Calculated properties

| crystal | symmetry | method | rms displacement u_rms of As along [100] at T = 298 K [Å] | b-axis RMS displacement of As at 298 K [Å] | square root of the c-axis mean-square displacement (MSD) of As at 298 K [Å] |
|---|---|---|---|---|---|
| orthorhombic AsCoV | Pnma | DFT-r2SCAN | 0.059 | 0.057 | 0.059 |